Computed values

| Compound | Symmetry | Functional | Remark | Result |
|---|---|---|---|---|
| Zr₈Au₄Zn₃Hg | #71 | r²SCAN | - | unit cell volume 616.8 Å³; number of formula units Z 2 |
| SrThAsN | #216 | r2SCAN+rVV10 | - | unit-cell volume 1547 Å³; number of atoms in the cell 64; volume per atom 24.17 Å³ |
| K₂TiRuF₆ | #225 | SevenNet-0 (machine-learned potential) | - | unit cell volume 616.9 Å³; number of formula units Z 4 |
| CdClI | #156 | r2SCAN+rVV10 | - | conventional cell volume (Z = 1) 90.46 Å³ |
| Ga₂S₂Te | #109 | PBEsol | - | unit cell volume (Z = 4) 502.4 Å³ |
| CuPt-ordered InGaSb2 | R3m | LDA | - | unit cell volume (hexagonal axes) 369.2 Å³; number of formula units Z 3 |
| TaV₄Pd | #65 | MACE-MPA-0 (machine-learned potential) | - | unit cell volume 175.7 Å³; number of formula units Z 2 |
| 2H-gallium arsenide | - | PBE | - | unit cell volume (Z = 2) 95.21 Å³; volume per atom 23.80 Å³ |
| La₃TeS₂ | #139 | WC | - | unit cell volume (12 atoms) 329.8 Å³ |
| Hf3NbN | Pm-3m | r²SCAN | - | volume of the unit cell (Z = 1) 87.30 Å³ |
| BaReO₃ | #186 | MACE-MPA-0 (machine-learned potential) | doubtful: it relaxed to a cell whose proportions differ from the given one's by over 8% | volume of the unit cell 151.7 Å³; number of atoms in the cell 10; volume per atom 15.17 Å³ |
| TbSeBr | #59 | r2SCAN+rVV10 | - | unit cell volume (Z = 2) 184.6 Å³ |
| V₂MoFe | #225 | r²SCAN | - | unit cell volume 205.6 Å³; number of atoms in the cell 16 |
| titanium dioxide | #154 | GFN1-xTB (tight binding) | - | unit cell volume (Z = 3) 153.2 Å³; volume per atom 17.02 Å³ |
| La₂(CN₂)NI | #65 | r²SCAN | - | unit cell volume (28 atoms) 553.8 Å³ |
| Sc₆AlGaO | #216 | SevenNet-0 (machine-learned potential) | - | volume of the conventional unit cell (36 atoms) 667.6 Å³; volume per atom 18.54 Å³ |
| TlIn₃P₄S₁₆ | #81 | HSE06+D3 | - | cell volume (24 atoms) 557.3 Å³; volume per atom 23.22 Å³ |
| iron diphosphide | #140 | LDA | - | conventional cell volume (Z = 4) 137.0 Å³ |
| AgAlCl4 | I-4 | PBEsol | - | unit-cell volume (Z = 2) 333.3 Å³ |
| Si₂CGe | #115 | r²SCAN | - | unit cell volume (Z = 1) 60.31 Å³ |
| magnesium sulfide | #136 | PET-OMat-S (machine-learned potential) | - | unit cell volume 192.5 Å³; number of atoms in the cell 8; volume per atom 24.06 Å³ |
| Ag₂NbO₃ | #28 | r²SCAN | - | cell volume V 176.0 Å³; number of formula units Z 2; volume per atom 14.67 Å³ |
| CdSc₂S₄ | #227 | r²SCAN | - | unit cell volume (56 atoms) 1250 Å³ |
| Na2ScTiS4 | P2/m | r²SCAN | - | volume of the unit cell 155.0 Å³; number of formula units Z 1; volume per atom 19.37 Å³ |
| SrPd | #166 | r2SCAN+SOC | - | unit-cell volume (hexagonal axes) 409.2 Å³; number of atoms in the cell 12; volume per atom 34.10 Å³ |
| NiCoTe₄ | #10 | r²SCAN | - | unit cell volume (6 atoms) 136.3 Å³; volume per atom 22.71 Å³ |
| Mg3Cd3Se2Te4 | Cm | PBEsol | - | volume of the unit cell (24 atoms) 747.5 Å³ |
| YSb₃O₆ | #148 | HSE06 | - | cell volume V (hexagonal axes) 999.6 Å³; number of formula units Z 6; volume per atom 16.66 Å³ |
| CdIn₂PbO₆ | #148 | PET-MAD-S 1.6 (machine-learned potential) | - | unit cell volume (hexagonal axes) 428.3 Å³; number of formula units Z 3 |
| CaEu₂Cl₂F₄ | #139 | r²SCAN | - | unit cell volume (Z = 2) 312.1 Å³ |
| YZnAsO | #129 | PBEsol | - | cell volume (8 atoms) 133.8 Å³ |
| KHgF | #129 | HSE06 | doubtful: it relaxed to a cell whose proportions differ from the given one's by over 8% | unit cell volume 163.1 Å³; number of atoms in the cell 6 |